Ti4NbOs (space group C2/m), (10-1) surface / r²SCAN / WF: 3.46 eV
Al₂CuNi₂Ti(010) (space group Amm2), 8.5 Å thick film / MVS / WF: 4.51 eV